In(101) on LaPO4(010) (monazite structure) / r2SCAN+rVV10 (remark: this method failed a lab check: a work of adhesion's change between two substrates) / work of separation 0.390 J m⁻² / effective work of adhesion min(W_sep, 2γ_metal) 0.389 J m⁻² / equilibrium wetting angle θ_eq 104 deg
BaHfN₂(001) [P4/nmm] on top of GaP(110) [F-43m] / r2SCAN+rVV10 / work of separation 0.43 J m⁻² / minimum distance across the interface d_min 3.26 angstrom / interface dipole potential -1.91 eV
HoRh(110) [Pm-3m] on top of Mg₂NF(101) [I4₁/amd] / r2SCAN+rVV10 (remark: this method failed a lab check: work of separation) / work of separation 1.15 J m⁻²
I4/mcm CoSn2(110) on P212121 BaSiO3(001) / r2SCAN+rVV10 (remark: this method failed a lab check: work of separation) / work of separation 0.736 J m⁻²